First-principles data

formula	symmetry	functional	result
hexagonal lanthanum palladium antimonide LaPdSb	P6₃/mmc	r²SCAN+rVV10	Bader partial charge averaged over La sites 1.62 e; Bader partial charge averaged over Pd sites -0.83 e; Bader partial charge averaged over Sb sites -0.79 e
hexagonal rhodium boride Rh₅B₄	P6₃/mmc	DFT-r2SCAN	Bader partial charge averaged over Rh sites -0.13 e; Bader partial charge averaged over B sites 0.16 e
tetragonal nickel zinc silicide Ni₂ZnSi	P4/mmm	DFT-r2SCAN	Bader partial charge averaged over Ni sites -0.44 e; Bader partial charge averaged over Zn sites 0.25 e; Bader partial charge averaged over Si sites 0.63 e
tetragonal intermetallic HfPd₆Au₂	P4₂/mnm	DFT-r2SCAN	Bader partial charge averaged over Hf sites 1.93 e; Bader partial charge averaged over Pd sites -0.19 e; Bader partial charge averaged over Au sites -0.40 e
CmF3	P63/mmc	DFT-r2SCAN	average Bader charge of Cm 2.38 e; Bader partial charge averaged over F sites -0.79 e
monoclinic thallium chromium vanadium sulfide TlCr₃V₂S₈	Cm	DFT-r2SCAN	Bader partial charge averaged over Tl sites 0.71 e; Bader partial charge averaged over Cr sites 1.39 e; Bader partial charge averaged over V sites 1.50 e; Bader partial charge averaged over S sites -0.99 e
monoclinic zirconium phosphide Zr₇P₄	C2/m	DFT-r2SCAN	Bader partial charge averaged over Zr sites 1.11 e; Bader partial charge averaged over P sites -1.95 e
TlNpWO6	Cm	r²SCAN+U	Bader partial charge averaged over Tl sites 0.83 e; Bader partial charge averaged over Np sites 2.78 e; Bader partial charge averaged over W sites 3.24 e; Bader partial charge averaged over O sites -1.14 e